According to rVV10, SbNS2F6 [C2/m] has a unit cell volume of 329.6 Å³, a number of formula units Z of 2 and a volume per atom of 16.48 Å³.

At the r2SCAN level, LaCu$_2$Ga$_3$ [P6/mmm] shows a conventional cell volume (6 atoms) of 103.6 Å³ and a volume per atom of 17.27 Å³.

At the vdW-DF3-opt2 level, Sc$_2$PI$_2$ [R$\bar{3}$m] shows a cell volume (hexagonal axes, Z = 3) of 391.8 Å³.

According to r2SCAN, Ba2TiSnO6 [Fm-3m] has a unit-cell volume (40 atoms) of 536.2 Å³ and a volume per atom of 13.40 Å³.

At the PBEsol level, TiTa$_2$NbC$_4$ [Cmmm] shows a cell volume (Z = 2) of 171.6 Å³.

According to PET-OMat-S+D3(BJ) (machine-learned potential), Sr$_2$CaBr$_6$ [C2/m] has a unit cell volume of 606.5 Å³, a number of atoms in the cell of 18 and a volume per atom of 33.70 Å³.

At the EAM (force field) level, fluorite-type Al$_2$Cu [Fm$\bar{3}$m] shows a volume of the conventional unit cell of 182.1 Å³ and a number of atoms in the cell of 12.

According to rev-vdW-DF2, In [Pm$\bar{3}$m] has a unit-cell volume of 28.85 Å³, a number of atoms in the cell of 1 and a volume per atom of 28.85 Å³.

At the PBEsol level, PtPd$_8$As$_2$ [C2/m] shows a unit cell volume (22 atoms) of 327.1 Å³.

According to HSEsol, L12 CrPt$_3$ [Pm$\bar{3}$m] has a conventional cell volume (4 atoms) of 57.63 Å³.

According to PBE, CsKIBr [C2/m] has a volume of the unit cell (16 atoms) of 944.2 Å³ and a volume per atom of 59.01 Å³.

At the PBEsol level, Ni$_2$Pd$_7$Te [P$\bar{3}$] shows a cell volume V (30 atoms) of 433.5 Å³.

At the PBE level, CsPb$_2$Nb$_3$O$_{10}$ [P4/mmm] shows a conventional cell volume (16 atoms) of 249.0 Å³ and a volume per atom of 15.56 Å³.

According to r2SCAN, AgCd$_2$AlO$_4$ [I$\bar{4}$] has a unit-cell volume (Z = 2) of 230.1 Å³.

At the PET-OMat-S (machine-learned potential) level, Cr$_4$MoN$_3$ [P6$_3$/mmc] (remark: not the ground state) shows a volume of the conventional unit cell of 160.7 Å³, a number of formula units Z of 2 and a volume per atom of 10.04 Å³.

According to PET-OMAD-S (machine-learned potential), LaAu$_4$Zn [F$\bar{4}$3m] has a unit cell volume (24 atoms) of 476.4 Å³ and a volume per atom of 19.85 Å³.